## Na2RhH2F8 [C2/m]
r2SCAN meta-GGA results
average volume per atom: 11.2 Å³/atom

## Rb5CuSb2 [R-3m]
DFT (PBEsol) results
remark: doubtful
mean electronic dielectric constant ε_∞: 6.826
zero-frequency electronic refractive index (directional average): 2.613

## Rb2LiVF6 [Fm-3m]
r2SCAN+U results
Rb-site V_zz: 0.35 ×10²¹ V/m²
EFG asymmetry parameter η at the Rb site: 0.00
magnitude of C_Q(Rb): 1.12 MHz
highest Rb NQR frequency: 0.558 MHz
Li-site V_zz: 0.00 ×10²¹ V/m²
V-site V_zz: 8.39 ×10²¹ V/m²

## CaMg2 [P63/mmc]
BLYP results
lattice parameter a: 6.270 angstrom
lattice parameter c: 10.125 angstrom
experimental value: a = 6.2, c = 10.2 Å (C14)

## Pt2MnGa [Fm-3m]
r2SCAN meta-GGA results
DOS near E_F (about ±0.2 eV): 0.451 states/eV per atom
average Fermi velocity: 7.491 10⁵ m/s
spin polarization ratio near the Fermi energy: -17.61 %
highest spin magnetic moment among all atomic sites: 4.039 μ_B

## KNaMnSi4O10 [P-1]
r2SCAN+U results
modulus of rigidity: 30.4 GPa
modulus of elasticity in tension: 76.0 GPa
lateral contraction ratio ν: 0.25
D_calc: 2.73 g cm⁻³
bulk modulus: 39.4 GPa
universal anisotropy factor A_U: 2.4
experimental value: density 2.73 g/cm³ (manaksite, measured specific gravity)

## amorphous 30.7Ta2O5·27.5TiO2·20.9WO3·20.9ZrO2
r2SCAN meta-GGA results
remark: a learned potential made the glass
DC dielectric constant: 19.249

## Ba3ZrTi2O9 [P-3m1]
r2SCAN meta-GGA results
elastic constant C11: 325 GPa
elastic constant C12: 101 GPa
elastic constant C13: 97.0 GPa
elastic constant C33: 325 GPa
elastic constant C44: 109 GPa
elastic constant C14: 5.3 GPa

## BeF2(10-10) grown on BeSiN2(010)
r2SCAN+rVV10 results
work of separation per unit area: 2.24 J/m²
minimum interfacial distance: 1.65 angstrom
interface dipole: 1.84 eV

## Sb2Se2S [R-3m]
r2SCAN+SOC results
remark: The undoped crystal's own electrons and holes change the coefficient by 10 μV/K or more up to 10¹⁸ per cm³ at 300 K, up to 10¹⁹ at 600 K and up to 10²⁰ at 900 K, and the second set's often at heavier doping and lower temperature too. Those values hang on the gap, and on giving electrons and holes the same relaxation time. r2SCAN usually makes a gap too narrow. HSE06 gives these bands a gap of 0.18 eV
Seebeck coefficient at zero doping and 300 K with 1/τ(E) ∝ DOS(E): -39 μV K⁻¹
Seebeck coefficient at zero doping and 600 K with 1/τ(E) ∝ DOS(E): -38 μV K⁻¹
Seebeck coefficient at zero doping and 900 K with 1/τ(E) ∝ DOS(E): -39 μV K⁻¹

## Ca6Ga2N [Fm-3m]
r2SCAN meta-GGA results
Ca-site V_zz: -3.23 ×10²¹ V/m²
EFG asymmetry parameter η at the Ca site: 0.00
magnitude of C_Q(Ca): 3.19 MHz
highest Ca NQR frequency: 0.683 MHz
Ga-site V_zz: 0.00 ×10²¹ V/m²
N-site V_zz: 0.00 ×10²¹ V/m²

## SrCaAg4S4 [C2/m]
PET-OMAD-S+D3(BJ) (machine-learned potential) results
average volume per atom: 19.6 Å³/atom

## LaMnSi [P4/nmm], no spin
r2SCAN meta-GGA results
average volume per atom: 20.2 Å³/atom

## RbCaBrCl2 [P4mm]
HSE06 hybrid DFT results
calculated minimum vertical gap between the valence and conduction bands: 6.19 eV
calculated E_g (with SOC): 5.84 eV
calculated smallest direct gap including spin–orbit coupling (SOC): 6.07 eV

## magnetoplumbite (lead hexaferrite)
HSE06 hybrid DFT results
site-resolved spin magnetic moment of Fe: 4.00 μ_B
site-resolved spin magnetic moment of O: 0.39 μ_B

## TlAgSeCl6 [P312]
r2SCAN+rVV10 results
hull distance: 76 meV per atom
atomisation energy per atom: 2.45 eV/atom
D_calc: 3.88 g cm⁻³
DFT+SOC formation energy: -0.640 eV/atom